DFT results

GaAl2Sb3 [Cc] was studied in r²SCAN + spin-orbit coupling (remark: The undoped crystal's own electrons and holes change the coefficient by 10 μV/K or more up to 10¹⁸ per cm³ at 900 K, and the second set's often at heavier doping and lower temperature too. Those values hang on the gap, and on giving electrons and holes the same relaxation time. r2SCAN usually makes a gap too narrow. HSE06 gives these bands a gap of 1.35 eV), where its thermoelectric power of the undoped crystal at 600 K equals -172 uV/K and its thermoelectric power of the undoped crystal at 900 K equals -121 uV/K. the calcium indium nitride Ca$_{4}$In$_{2}$N [#141] was studied in HSE06 + spin-orbit coupling, where its thermoelectric power of the undoped crystal at 300 K equals 6 uV/K, its thermoelectric power of the undoped crystal at 600 K equals 14 uV/K and its thermoelectric power of the undoped crystal at 900 K equals 22 uV/K. Within HSE06 + spin-orbit coupling, C$_{12}$H$_{2}$AgBr$_{2}$N$_{4}$ [#2] is found to have an intrinsic S at T = 300 K along the principal axis with the smallest σ of 151 uV/K, an intrinsic S at T = 600 K along the principal axis with the smallest σ of 80 uV/K and an intrinsic S at T = 900 K along the principal axis with the smallest σ of 59 uV/K. niobium tetrachloride [#12] was studied in r²SCAN + spin-orbit coupling (remark: The undoped crystal's own electrons and holes change the coefficient by 10 μV/K or more up to 10¹⁹ per cm³ at 900 K, and the second set's often at heavier doping and lower temperature too. Those values, of which some even have their sign reversed, hang on the gap, and on giving electrons and holes the same relaxation time. r2SCAN usually makes a gap too narrow. HSE06 gives these bands a gap of 2.02 eV; The holes are so heavy that they may hop rather than move in bands, which the calculation assumes), where its thermoelectric power of the undoped crystal at 900 K equals -710 uV/K. Within r²SCAN + spin-orbit coupling, the strontium calcium silicide SrCaSi [#62] (remark: The undoped crystal's own electrons and holes change the coefficient by 10 μV/K or more up to 10¹⁸ per cm³ at 600 K and up to 10¹⁹ at 900 K, and the second set's often at heavier doping and lower temperature too. Those values, of which some even have their sign reversed, hang on the gap, and on giving electrons and holes the same relaxation time. r2SCAN usually makes a gap too narrow) is found to have an intrinsic a-axis thermopower at 600 K of 128 uV/K, an intrinsic S$_{bb}$(600 K) of -431 uV/K, an intrinsic S$_{bb}$(900 K) of -308 uV/K, a Seebeck coefficient S$_{c}$ of the undoped material at 600 K of -524 uV/K and a Seebeck coefficient S$_{c}$ of the undoped material at 900 K of -391 uV/K. Within HSE06 + spin-orbit coupling, Ag₂CuPTe₄ [I4̄, No. 82] is found to have an intrinsic a-axis thermopower at 300 K of 77 uV/K, an intrinsic a-axis thermopower at 600 K of 12 uV/K, an intrinsic a-axis thermopower at 900 K of 13 uV/K, a Seebeck coefficient S$_{c}$ of the undoped material at 300 K of 346 uV/K, a Seebeck coefficient S$_{c}$ of the undoped material at 600 K of 138 uV/K and a Seebeck coefficient S$_{c}$ of the undoped material at 900 K of 139 uV/K. the silver magnesium indium selenide AgMgInSe$_{3}$ [#8] was studied in r²SCAN + spin-orbit coupling (remark: The undoped crystal's own electrons and holes change the coefficient by 10 μV/K or more up to 10¹⁸ per cm³ at 600 K and up to 10¹⁹ at 900 K, and the second set's often at heavier doping and lower temperature too. Those values hang on the gap, and on giving electrons and holes the same relaxation time. r2SCAN usually makes a gap too narrow. HSE06 gives these bands a gap of 1.21 eV), where its undoped thermopower at 600 K with ∇T along the direction of best electrical conduction equals -140 uV/K, its undoped thermopower at 900 K with ∇T along the direction of best electrical conduction equals -72 uV/K, its thermopower S at 600 K (undoped, direction of second-highest electrical conductivity) equals -547 uV/K, its thermopower S at 900 K (undoped, direction of second-highest electrical conductivity) equals -386 uV/K, its intrinsic S at T = 600 K along the principal axis with the smallest σ equals -595 uV/K and its intrinsic S at T = 900 K along the principal axis with the smallest σ equals -416 uV/K. Within HSE06 + spin-orbit coupling, the zirconium rhodium phosphide ZrRhP [#62] is found to have a thermoelectric power of the undoped crystal at 300 K of 18 uV/K, a thermoelectric power of the undoped crystal at 600 K of 0 uV/K and a thermoelectric power of the undoped crystal at 900 K of -16 uV/K.